Simulation summary

Task: estimate the r²SCAN result for B5PAs2Sb2 (I-4m2).
Answer: unit cell volume (Z = 2) 298.9 Å³

Task: estimate the LAK result for Ni2CuAl (P4/mmm).
Answer: unit cell volume 46.80 Å³ and number of atoms in the cell 4